First-principles data

DFT (PBE) gives Ta2Se3 in P21/m a unit cell volume (10 atoms) of 204.1 Å³ and a volume per atom of 20.41 Å³. DFT (PBE) predicts that GdPtHgMg in F-43m has a unit cell volume of 343.0 Å³, a number of formula units Z of 4 and a volume per atom of 21.44 Å³. DFT (r2SCAN) gives LuSbO4 in P2/c a unit cell volume (Z = 2) of 149.8 Å³. SevenNet-l3i5 (machine-learned potential) predicts that Mg₂SiGeO₆ in #12 has a unit cell volume (20 atoms) of 177.8 Å³. DFT (r2SCAN) predicts that Sr₅Ga₅Si₃H₂ in #160 has a unit cell volume (hexagonal axes) of 1033 Å³ and a number of formula units Z of 3. PET-OMat-S (machine-learned potential) predicts that La₂RuAlO₆ in #123 has a unit cell volume (10 atoms) of 117.9 Å³ and a volume per atom of 11.79 Å³. DFT (PBE) predicts that Ba₃SnO in #74 has a unit cell volume (Z = 4) of 662.2 Å³. GFN1-xTB (tight binding) gives Ag₂ClBr in #166 a unit cell volume (hexagonal axes) of 280.6 Å³, a number of atoms in the cell of 12 and a volume per atom of 23.38 Å³. r2SCANh predicts that Y4C3 in I-43d has a unit cell volume of 488.0 Å³ and a number of formula units Z of 4. rVV10 gives Ga₂SnSiSe₂ in #160 a unit cell volume (hexagonal axes) of 485.2 Å³ and a number of formula units Z of 3. r2SCANh gives Zn2SiS4 in I-4 a unit cell volume of 280.4 Å³ and a number of formula units Z of 2. DFT (PBEsol) predicts that AlPS₂Se₂ in #1 has a unit cell volume of 142.6 Å³ and a number of atoms in the cell of 6. hybrid DFT (HSE06) gives D022 VNi₃ a unit cell volume (Z = 2) of 86.07 Å³. DFT (r2SCAN) gives Ru2SbAsS2 in P21 a unit cell volume (Z = 2) of 210.0 Å³. DFT (PBE) gives TiNbGe₂Si₂ in #5 a unit cell volume of 184.3 Å³, a number of formula units Z of 2 and a volume per atom of 15.36 Å³. DFT (r2SCAN) predicts that BeMn₄Se₂Te₃ in #8 (remark: not the ground state) has a unit cell volume (20 atoms) of 550.9 Å³ and a volume per atom of 27.54 Å³. DFT (PBEsol) gives Mg₃Cd₅ in #156 a unit cell volume of 168.4 Å³, a number of formula units Z of 1 and a volume per atom of 21.06 Å³. DFT (r2SCAN) gives LaAg₂ in #74 a unit cell volume (12 atoms) of 292.2 Å³. DFT (PBEsol) predicts that MgY₃C in #221 has a unit cell volume of 119.8 Å³ and a number of formula units Z of 1. DFT (PBEsol) gives In₆SeS in #10 a unit cell volume of 202.0 Å³, a number of formula units Z of 1 and a volume per atom of 25.25 Å³. DFT (PBEsol) predicts that TiPdCu₂ in #59 has a unit cell volume (8 atoms) of 105.4 Å³ and a volume per atom of 13.17 Å³. DFT (r2SCAN) predicts that Th₂H₂Se in #164 has a unit cell volume (5 atoms) of 94.10 Å³ and a volume per atom of 18.82 Å³. DFT (PBE) predicts that cubic SrRuO3 in Pm-3m (remark: doubtful) has a unit cell volume of 63.60 Å³ and a number of atoms in the cell of 5. DFT (r2SCAN) predicts that Au₂Cu₂SnBi in #63 has a unit cell volume of 460.5 Å³ and a number of formula units Z of 4.